According to OFR2, a neutral O vacancy (6-fold site) in Ba3GaO5 [I4/mcm] (36-atom cell, from the pure elements) (remark: doubtful: it includes the strain energy of another functional's geometry) has a formation energy of 0.5 eV.
According to PBEsol, the point defect $\mathrm{V_{Y}}^{0}$ in YHfPt$_{6}$ [P4/mmm] (32-atom supercell, elemental reference states) has a formation energy of 5.6 eV.
According to r²SCAN, the point defect $\mathrm{V_{S}}^{0}$ (site 2 of 4) in Sn$_{4}$GeS$_{4}$Se [Cm] (30-atom supercell, elemental reference states) (remark: doubtful: it includes the strain energy of another functional's geometry) has a formation energy of 1.8 eV.
According to HSE06, a neutral Ti-on-Zr antisite (site 2 of 2) in Zr3Ti2N5 [I4/mmm] (50-atom cell, from the pure elements) (remark: doubtful: it includes the strain energy of another functional's geometry) has a formation energy of 0.2 eV.
According to r²SCAN+rVV10, the point defect $\mathrm{V_{Te}}^{0}$ in Mg$_{3}$TeSe$_{2}$ [Cc] (Te-rich) has a formation energy of 3.9 eV.
At the LDA level, the point defect $\mathrm{Mn_{Au}}^{0}$ (site 3 of 5) in MnAu$_{12}$Ag$_{3}$ [P4/mmm] (32-atom supercell, elemental reference states) (remark: doubtful: it includes the strain energy of another functional's geometry) shows a formation energy of 0.7 eV.
At the HSE06 level, the point defect $\mathrm{V_{Sn}}^{0}$ (next to 1 Ge and 3 Sn) in Sn$_{5}$SiGe$_{6}$ [P1] (24-atom supercell, elemental reference states) (remark: doubtful: it includes the strain energy of another functional's geometry) shows a formation energy of 1.9 eV.
At the PET-OMat-S (machine-learned potential) level, the point defect $\mathrm{N_{i}}^{0}$ in Co$_{3}$Cu$_{2}$ [Cm] (in the copper-rich limit, using a cell of 30 atoms) shows a formation energy of 0.2 eV.
According to HSE06, the point defect $\mathrm{V_{Zn}}^{0}$ (site 1 of 2) in Mg$_{2}$Zn$_{3}$Te$_{5}$ [I$\bar{4}$m2] (30-atom supercell, elemental reference states) (remark: doubtful: it includes the strain energy of another functional's geometry) has a formation energy of 3.7 eV.